Crystal	Space group	Case	Theory	Remark	Result
Ge6Rh4Sc	I-42m, No. 121	-	r2SCAN	-	bulk modulus 150 GPa
GaN	-	Sc_{Ga}-H_{i} associate	HSE06	-	M_tot (q = +1) 0 μ_B; M_tot (q = -1) 0 μ_B
PdGa (100)/Si (100)	-	-	r2SCAN+rVV10 with HSE06 band edges	this method failed a lab check: a barrier's change between two metals on one substrate	n-type Schottky barrier height 0.68 eV; p-type Schottky barrier height 0.44 eV
Pt5Ti	Cmmm, No. 65	-	r2SCAN	-	atomic volume 15.2 Å³/atom